First-principles data

Q: What does HSE06 hybrid DFT give for Al on Hf's site next to interstitial H in HfZrO4 in Pc (an ordered alloy)?
A: The metastable acceptor level (0/−) above Ev is 5.43 eV, the metastable acceptor level (0/−) below Ec is 0.15 eV, the metastable double acceptor level (−/2−) above Ev is 3.38 eV and the metastable double acceptor level (−/2−) below Ec is 2.21 eV.

Task: estimate the HSE06 hybrid DFT result for a Na–N defect pair (Na_Zn–N_O) in zinc monoxide (ZnO).
Answer: metastable acceptor level (0/−) above Ev 0.81 eV and metastable acceptor level (0/−) below Ec 1.72 eV

Q: What does r2SCAN meta-GGA give for C on O's site next to interstitial Cu in monoclinic HfO2 in P21/c (remark: a level of C_O–Cu_i may be missing)?
A: The metastable triple donor level (3+/2+) above Ev is 1.80 eV, the metastable double donor level (2+/+) above Ev is 1.82 eV and the metastable donor level (+/0) above Ev is 1.57 eV.